compound & symmetry & method & result \\
\hline
Ti6IrIn & Pm-3 & r2SCAN & volume of the unit cell 133.5 Å³; number of atoms in the cell 8 \\
rutile tungsten dioxide & P4$_{2}$/mnm & r2SCAN & volume of the unit cell (Z = 2) 66.51 Å³ \\
monoclinic barium bismuthate & C2/m & r2SCAN+rVV10 & volume of the unit cell 327.8 Å³; number of atoms in the cell 20 \\
tetragonal cesium perrhenate & I4$_{1}$/amd & MACE-MPA-0+D3(BJ) (machine-learned potential) & volume of the unit cell (24 atoms) 540.0 Å³; volume per atom 22.50 Å³ \\
TaSeS & R3m & r2SCAN & volume of the unit cell (hexagonal axes, 9 atoms) 197.2 Å³; volume per atom 21.91 Å³ \\
K$_{2}$H$_{4}$CoS$_{2}$O$_{10}$ & P$\bar{1}$ & PBEsol & volume of the unit cell (19 atoms) 218.8 Å³; volume per atom 11.52 Å³ \\
SrV2O5 & C2/c & r2SCAN+U & volume of the unit cell (32 atoms) 417.6 Å³ \\
SrLaCoO$_{4}$ & P2$_{1}$ & r2SCAN+U & volume of the unit cell (Z = 2) 187.7 Å³ \\